Computed values

We ran DFT (r2SCAN) on tetragonal MnCo$_4$Ga$_5$ [P4/mmm] and found that its volume is 12 Å³/atom.
When Cd3ZnS2Te2 [R3m] (+1% biaxial strain in the (0001) plane) is calculated with DFT (r2SCAN), the volume is 29 Å³/atom.
We ran r2SCAN+rVV10 on tetragonal In$_2$GeS [I$\bar{4}$2d] and found that its volume is 27 Å³/atom.
We ran DFT (r2SCAN) on orthorhombic Ca$_3$Pt$_4$Ge$_4$ [Immm] and found that its volume is 19 Å³/atom.
We ran DFT (r2SCAN) on tetragonal Ti$_4$AuZn [P4/mmm] and found that its volume is 16 Å³/atom.
We ran DFT (r2SCAN) on tetragonal AgZn$_2$AlS$_4$ [I$\bar{4}$2m] and found that its volume is 20 Å³/atom.
When GdTmAg2O4 [P-3m1] is calculated with DFT (r2SCAN), the volume is 16 Å³/atom.
We ran DFT (LDA) on rhombohedral ScInN$_2$ [R$\bar{3}$m] ((0001) in-plane biaxial strain of +1.6%) and found that its volume is 12 Å³/atom.
We ran rev-vdW-DF2 on trigonal Pt$_5$SSe$_8$Te [P3m1] ((0001) in-plane biaxial strain of -1%) and found that its volume is 21 Å³/atom.
We ran DFT (r2SCAN) on trigonal LaSc$_2$S$_3$ [P$\bar{3}$m1] and found that its volume is 20 Å³/atom.
We ran DFT (r2SCAN) on monoclinic Zr$_2$CoSi$_2$ [C2/m] and found that its volume is 16 Å³/atom.
We ran r2SCAN+rVV10 on monoclinic KCd$_2$SbBr$_8$ [P2/m] and found that its volume is 31 Å³/atom.
When rhombohedral Ca$_2$Au$_{15}$In$_2$ [R$\bar{3}$m] is calculated with DFT (r2SCAN), the volume is 20 Å³/atom.
We ran MACE-MPA-0 (machine-learned potential) on tetragonal Mn$_2$FeB$_2$ [P4/mbm] and found that its volume is 8 Å³/atom.
When tetragonal Sc$_3$VPt$_{12}$ [P4/mmm] is calculated with DFT (r2SCAN), the volume is 16 Å³/atom.
When monoclinic Cs$_2$BaCdAs$_2$ [C2] is calculated with SevenNet-0 (machine-learned potential), the volume is 40 Å³/atom.
We ran DFT (r2SCAN) on BiAlSn6O16 [P2] and found that its volume is 12 Å³/atom.
When rhombohedral Nb$_3$C$_2$ [R$\bar{3}$c] is calculated with DFT (r2SCAN), the volume is 13 Å³/atom.
We ran DFT (r2SCAN) on orthorhombic Fe$_3$B$_4$ [Immm] and found that its volume is 8 Å³/atom.
When orthorhombic Pd$_4$InSb$_3$ [Imm2] is calculated with DFT (r2SCAN), the volume is 20 Å³/atom.
When rhombohedral SrHfO$_3$ [R$\bar{3}$c] is calculated with MACE-MPA-0 (machine-learned potential), the volume is 14 Å³/atom.
We ran r2SCAN+rVV10 on monoclinic C$_8$H$_7$O$_2$RbTe [P2$_1$/c] and found that its volume is 13 Å³/atom.
When CsCoBr3 [P63/mmc] is calculated with r2SCAN+rVV10, the volume is 30 Å³/atom.
When orthorhombic Sc$_3$Ni$_4$Sn$_4$ [Immm] is calculated with DFT (r2SCAN), the volume is 18 Å³/atom.